hybrid DFT (HSE06) run on olivine-type lithium cobalt(II) phosphate finished: formation energy per atom = -2.23 eV atom⁻¹
vdW-DF2 run on CoMgSn₂ (Cmcm), same cell size and shape as MgIrSn₂ finished: density of states N(E) averaged over approximately E_F ± 0.2 eV = 0.620 states/eV per atom
hybrid DFT (HSE06) run on VO (P4/nmm), +0.75% shear strain between [100] and [001] finished: calculated band-gap energy = 0.00 eV
DFT (LDA) run on NSnY₂(112̄0) (P6₃/mmc), d_slab = 8.7 Å finished: density of states N(E) averaged over approximately E_F ± 0.2 eV = 0.638 states/eV per atom
DFT (r2SCAN) run on GeLa₂Si (Cmc2₁) finished: plasma frequency ω_p = 2.93 eV, root-mean-square Fermi velocity = 3.62 ×10⁵ m/s, ρ_0λ product = 21.7 ×10⁻¹⁶ Ω m², lowest free-carrier plasma energy = 2.50 eV, highest plasma frequency ω_p in any direction = 3.32 eV, product of resistivity and electron mean free path along the most favourable axis = 17.8 ×10⁻¹⁶ Ω m²
r2SCAN+rVV10 run on I41/amd Sn(100) on Fm-3m LaBi(100) finished: work of separation W_sep = 0.91 J/m², shortest interatomic distance across the interface = 3.10 Å, Φ(Sn) − Φ(LaBi) = 0.32 eV
DFT (r2SCAN) run on Mo₃Ta₄ (C2/m), biaxially strained by -0.5% in the (001) plane finished: density of states N(E) averaged over approximately E_F ± 0.2 eV = 0.690 states/eV per atom, elastic strain energy = 1.080 meV per atom, average of the two in-plane principal stresses (tension taken as positive) = -1.844 GPa
r2SCAN+rVV10 run on K3NdP2S8 (P21/c) finished: density ρ = 2.67 g/cm³
r2SCAN+rVV10 run on Cl₂PoTl₄ (I4̄2d) finished: ⟨q_Bader⟩(Tl) = 0.53 e, ⟨q_Bader⟩(Po) = -0.66 e, ⟨q_Bader⟩(Cl) = -0.74 e
hybrid DFT (HSE06) run on Li₃CmI₆ (C2) finished: calculated smallest valence-to-conduction band separation at the same k-point = 4.02 eV, calculated band gap with SOC = 3.36 eV
MACE-MPA-0 (machine-learned potential) run on CoPdGeSi3 (R3m) finished: Hill-averaged shear modulus G_H = 40.17 GPa, Hill-averaged Young's modulus = 110.0 GPa, elastic modulus C11 = 186.2 GPa, elastic modulus C12 = 111.6 GPa, elastic modulus C13 = 118.0 GPa, elastic modulus C33 = 200.8 GPa
DFT (r2SCAN) run on Hg₂Li₂PSb (R3m), under uniaxial strain of -0.5% in the [11̄00] direction finished: lowest ω_opt(Γ) (< 0 if imaginary) = 27.33 1/cm
DFT (r2SCAN) run on Ba₅Ir₂O₁₀(110) (C222₁), a half layer of Ba₄O₂ termination above O finished: site-projected magnetic moment of the outermost Ir atoms = 0.65 μ_B
HSE12s run on rutile vanadium(IV) oxide (P4₂/mnm), external pressure of 5 GPa (remark: without LO-TO splitting) finished: highest Γ-point phonon frequency = 870 1/cm [lab value: VO2 (low-temperature phase, P21/c) at ambient pressure: highest zone-centre phonon = 710 cm⁻¹ (infrared-active, E perpendicular to a_m, infrared spectroscopy)]
SevenNet-0 (machine-learned potential) run on C₅NbSi₃Ta (P3m1), under uniaxial strain of -1% in the [11̄00] direction finished: elastic strain energy = 0.794 meV per atom, stress along the uniaxial loading direction (positive for tension) = -2.123 GPa
r2SCAN+rVV10 and r2SCAN run on W3Te4Se2 (P3m1) finished: position of the strongest infrared absorption band = 202 1/cm, IR intensity of the most intense mode = 200 km/mol, total infrared intensity = 285 km/mol, highest polar LO phonon frequency = 293 1/cm
DFT (r2SCAN) run on O₆PuRbSb (Imma) finished: ⟨q_Bader⟩(Rb) = 0.92 e, ⟨q_Bader⟩(Pu) = 2.73 e, ⟨q_Bader⟩(Sb) = 3.11 e, ⟨q_Bader⟩(O) = -1.13 e
DFT (r2SCAN) run on TiV₄W₅ (P4/mmm) finished: plasma frequency ω_p = 6.46 eV, root-mean-square Fermi velocity = 4.80 ×10⁵ m/s, ρ_0λ product = 6.24 ×10⁻¹⁶ Ω m², lowest free-carrier plasma energy = 4.89 eV, highest plasma frequency ω_p in any direction = 7.12 eV, product of resistivity and electron mean free path along the most favourable axis = 5.14 ×10⁻¹⁶ Ω m²
r2SCAN with spin–orbit coupling run on SrCaMgAs2 (Cmc21) finished: undoped electrical conductivity over relaxation time at 600 K = 1.7e-05 ×10¹⁸ per Ω m s, undoped electrical conductivity over relaxation time at 900 K = 0.0019 ×10¹⁸ per Ω m s
r2SCAN with spin–orbit coupling run on BaZrN2 (P4/nmm), electrons finished: max. power factor/τ (Seebeck magnitude ≥ 100 μV/K, T = 900 K) = 20 ×10¹⁰ W/(m K² s)
hybrid DFT (HSE06) run on CsCrCl3 (C2/c) finished: calculated band-gap energy = 3.29 eV
DFT (r2SCAN) run on RhSnY (P6̄2m) finished: bulk modulus B_0 = 116 GPa
r2SCAN with HSE06 band edges run on La2O2Te (I4/mmm), N on Te's site, in the growth that favours it most finished: defect formation energy at mid-gap = 2.15 eV
r2SCAN+U run on B₂MnO₆Sr₂ (C2/m) finished: energy above the convex hull = 0.0 meV per atom, density ρ = 4.44 g/cm³